Computed values

| crystal | space group | method | result |
|---|---|---|---|
| Li2FeOsO6 | R3 | r²SCAN+U | unit cell volume (hexagonal axes) 291.6 Å³; number of formula units Z 3 |
| zinc thiogallate | P-3m1 | r2SCAN | unit cell volume (Z = 2) 275.1 Å³ |
| In1 Sn1 | P4/mmm | PBEsol | unit cell volume (2 atoms) 52.22 Å³ |
| Lu1 Nb1 O6 Pb2 | P4/mmm | PBEsol | unit cell volume (Z = 1) 141.4 Å³ |
| Ag2 Ge1 O4 Pd1 | I-4m2 | SevenNet-l3i5 (machine-learned potential) | volume of the conventional unit cell 202.4 Å³; number of formula units Z 2 |
| Co1 Cr1 | R-3m | PBEsol | unit cell volume (hexagonal axes, 6 atoms) 63.55 Å³ |
| SnGeO4 | Pmn21 | rigid-ion Morse (force field) | cell volume 127.7 Å³; number of formula units Z 2 |
| Al1 Cu1 Ni1 Zn1 | F-43m | r2SCAN | conventional cell volume 194.0 Å³; number of atoms in the cell 16; volume per atom 12.12 Å³ |
| CsCl-type ScRu | - | PBEsol | volume of the unit cell (Z = 1) 31.77 Å³ |
| cubic perovskite BaNbO3 | - | r2SCAN | unit cell volume 68.90 Å³; number of atoms in the cell 5 |
| Ga | Cmcm | optB88-vdW | volume of the conventional unit cell (4 atoms) 79.89 Å³ |
| Hf1 S6 Sn2 | R-3 | rVV10 | unit cell volume (hexagonal axes, 27 atoms) 638.0 Å³ |
| O18 Pt1 Sr6 Ti5 | P-3 | r2SCAN | cell volume V (30 atoms) 359.1 Å³ |
| As3 Ga4 P1 | P3m1 | SevenNet-0 (machine-learned potential) | cell volume 184.0 Å³; number of formula units Z 1; volume per atom 23.00 Å³ |
| W2SeTe3 | P3m1 | LDA | cell volume 136.3 Å³; number of formula units Z 1 |
| B3 Cs1 Se5 | P212121 | r²SCAN+rVV10 | volume of the conventional unit cell 946.4 Å³; number of formula units Z 4 |
| wüstite (iron(II) oxide) | - | LDA | cell volume (Z = 4) 73.69 Å³ |
| Ti6Al2C | Fm-3m | r²SCAN+D3(BJ) | volume of the conventional unit cell (Z = 4) 546.5 Å³; volume per atom 15.18 Å³ |
| In2 S1 Y2 | R-3m | HSE12s+SOC | conventional cell volume (hexagonal axes) 397.1 Å³; number of formula units Z 3 |
| Bi1 Ca1 Hg1 | P-62m | PBEsol | unit cell volume 259.8 Å³; number of formula units Z 3 |
| Bi2 Sb4 Se1 Te8 | P3m1 | r²SCAN+D3(BJ) | cell volume V 490.0 Å³; number of atoms in the cell 15 |
| Li1 Sn3 | R-3m | r2SCAN | cell volume V (hexagonal axes) 717.4 Å³; number of atoms in the cell 24 |
| Cu8 Ir1 | I4/mmm | vdW-DF2 | cell volume (18 atoms) 240.9 Å³ |
| Ba1 Bi2 In1 Li1 | I-4m2 | PBEsol | cell volume V 309.6 Å³; number of formula units Z 2 |